First-principles data

compound  space group  system  theory  result
ThCe2Ba3As6  C2/m  -  r2SCAN+rVV10  average Bader volume per Ba atom 28.5 Å3; average Bader volume per Ce atom 21.2 Å3; average Bader volume per Th atom 23.9 Å3; average Bader volume per As atom 36.8 Å3
Zn4HfBa  P6/mmm  -  r2SCAN  elastic stiffness constant C11 141 GPa; elastic stiffness constant C12 45.0 GPa; elastic stiffness constant C13 22.3 GPa; elastic stiffness constant C33 112 GPa; elastic stiffness constant C44 17.8 GPa
Zn3Se2S  Cc  Se antisite on the S site, Δμ at the growth limit of lowest defect ΔHf  r2SCAN with HSE06 band edges  E_f(q = 0, EF = E_VBM) -0.03 eV
ordered MoSSe0.5Te0.5  P3m1  biaxially strained by -3% in the (0001) plane  MACE-MPA-0+D3(BJ) (machine-learned potential)  strain-induced change in total energy 28.16 meV per atom; mean in-plane stress σ∥ (positive = tensile) -8.040 GPa